1. Fe4Co in C2/m: GGA-PBEsol (remark: doubtful) cell volume 99.82 Å³, number of formula units Z 2